## C10H8N2S in P-1
rVV10 results
remark: without LO-TO splitting
highest zone-center phonon frequency: 3131 cm⁻¹